Computed values

crystal & space group & case & method & remark & result \\
\hline
AlCaF6 & Fm-3m & - & r2SCAN & - & volume 16.4 Å³/atom \\
Ca2O6SbY & R3 & - & r2SCAN & - & largest shear thickness coupling k2 5.9 %; largest clamped film e31f 0.96 C/m²; largest harvesting figure 5.9 GPa \\
Ge–As–Se glass (17 at.% Ge, 28 at.% As and 55 at.% Se) & - & - & r2SCAN & a learned potential made the glass & static dielectric constant 10.280 \\
cubic SrTl(110) deposited on tetragonal BaZrN2(001) & - & - & r2SCAN+rVV10 with HSE06 band edges & this method failed a lab check: a barrier's change between two metals on one substrate & electron barrier 0.575 eV; hole barrier 1.41 eV \\
K2AuInI6 & R3 & - & r2SCAN+rVV10 & - & electrons per atom (filled shells, In 5p) 1.7; electrons per atom (filled shells, I 5p) 5.4; band centre from the valence band top (filled shells, I 5p) -1.64 eV \\
GaMn & I4/mmm & - & r2SCAN & - & absorption of a small sphere in water (400 to 700 nm) 14 μm²/μm³; absorption of a small sphere in water (700 to 1350 nm) 5.6 μm²/μm³ \\
La occupying the Ti site at the junction of C49 TiSi2(021) with Si(110) & - & areal density 1.19 × 10¹⁴ cm⁻² & HSE06 & an idealized interface; the same calculation in r2SCAN failed its lab check & shift of the electron barrier (doped less clean) -0.04 eV \\
AlBaBiS4 & P21/m & conduction-band electrons & r2SCAN + spin-orbit coupling & - & highest power factor over relaxation time (300 K) 13 ×10¹⁰ W/(m K² s); highest power factor over relaxation time (600 K) 15 ×10¹⁰ W/(m K² s) \\
CaCuNiP2 & I-4m2 & - & HSE06 & - & density of states within about 0.2 eV of the Fermi level 0.190 states/eV per atom; shear modulus (Hill average) 77.05 GPa; Young's modulus (Hill average) 189.4 GPa; elastic constant C11 211.0 GPa; elastic constant C12 53.96 GPa; elastic constant C13 73.37 GPa \\
S3SmTb & Pnma & - & r2SCAN & - & electron density of states mass 0.39 m_e; effective density of conduction states at 300 K 6e+18 per cm³; distance to the next conduction band 0.63 eV; hole mass 0.89 m_e; hole density of states mass 2.4 m_e; effective density of valence states at 300 K 9.1e+19 per cm³ \\
Fe3Ni2Pd3 & Pmmm & - & r2SCAN + spin-orbit coupling & - & spin magnetisation 1.35 T \\
diindium pentatelluride & I4/m & - & r2SCAN & - & elastic constant C13 7.98 GPa; elastic constant C33 54.45 GPa; elastic constant C44 11.51 GPa; Poisson's ratio (Hill average) 0.172; longitudinal speed of sound in a polycrystal 2.499 km/s; transverse speed of sound in a polycrystal 1.573 km/s \\